Computed values

Sr3La2O5Te (P4/mmm) / SevenNet-l3i5 (machine-learned potential) (remark: doubtful: it relaxed to a cell whose proportions differ from the given one's by over 8%) / unit cell volume 249.9 Å³ / number of atoms in the cell 11
WCrSn (P4/nmm) / DFT (r2SCAN) / unit cell volume 111.9 Å³ / number of atoms in the cell 6
MgMn9Zn2O16 (C2) / PBE+U / unit cell volume 640.6 Å³ / number of atoms in the cell 56 / volume per atom 11.44 Å³
La2CdSe4 (P2/c) / r2SCAN+rVV10 / unit cell volume 441.1 Å³ / number of formula units Z 2 / volume per atom 31.51 Å³
C34H44 (P-1) / PET-OMAD-S+D3(BJ) (machine-learned potential) (remark: doubtful: the cell isn't fully relaxed) / unit cell volume 616.7 Å³ / number of formula units Z 1
RhSbAs (P21/c) / DFT (r2SCAN) / unit cell volume (12 atoms) 236.8 Å³
rhombohedral lanthanum gallium oxide (R-3c) / DFT (PBEsol) / unit cell volume (hexagonal axes) 351.1 Å³ / number of atoms in the cell 30
AgNCO (P21/m) / PBEsol+D3(BJ) / unit cell volume (Z = 2) 103.6 Å³ / volume per atom 12.94 Å³
PbSn5Te6 (C2/m) / PET-OMat-S (machine-learned potential) / unit cell volume 799.4 Å³ / number of atoms in the cell 24 / volume per atom 33.31 Å³
Hf3C (Immm) / DFT (r2SCAN) / unit cell volume (Z = 2) 146.2 Å³
ScAlN2 (Pna21) / SevenNet-0 (machine-learned potential) (remark: doubtful: it relaxed to a cell whose proportions differ from the given one's by over 8%) / unit cell volume (16 atoms) 198.4 Å³ / volume per atom 12.40 Å³
hexagonal diamond Si (P63/mmc) / DFT (PBEsol) / unit cell volume 80.02 Å³ / number of atoms in the cell 4 / volume per atom 20.01 Å³